PBE run on CrW [Cmmm, No. 65] finished: unit cell volume = 56.35 Å³, number of formula units Z = 2, volume per atom = 14.09 Å³
LDA run on PtNiSi2 [Pmc21, No. 26] finished: unit cell volume (Z = 2) = 105.2 Å³
PBEsol+U run on CaCo2S4 [Fd-3m, No. 227] finished: unit cell volume (56 atoms) = 1022 Å³, volume per atom = 18.26 Å³
PBE+D3(BJ) run on W2Mo2S5Se3 [P3m1] finished: unit cell volume = 218.6 Å³, number of formula units Z = 1